Calculated properties

When LiPt (space group P-6m2, no. 187) is calculated with PBEsol, the wavenumber of the lowest-lying optical phonon at the Brillouin zone centre (negative if imaginary) is 200.3 1/cm, the αV/3 (300 K) is 12.03 ×10⁻⁶ K⁻¹, the α⊥c(300 K) is 7.637 ×10⁻⁶ K⁻¹, the linear thermal expansion coefficient parallel to the c axis at 300 K is 20.83 ×10⁻⁶ K⁻¹, the overall Grueneisen parameter (T = 300 K) is 1.598 and the heat capacity at constant pressure (300 K) is 44.74 J/(mol K).